Simulation summary

With r2SCAN+U, we obtain for Dy$_{2}$Co(SO$_{4}$)$_{2}$(TeO$_{3}$)$_{2}$ [No. 2] a sizes of spin moments without 4f moments (with spin-orbit coupling, Co) of 2.63 μB and a net spin moment without 4f moments (with spin-orbit coupling) of 3.00 μB per formula unit.